Computed values

compound	space group	theory	ρ [g/cm³]	energy relative to competing phases [meV atom⁻¹]	cohesion energy [eV per atom]	Fermi-level density of states [per eV per atom]
MgW3H5	R3m, rhombohedral	r²SCAN	12.52	181	4.05	0.33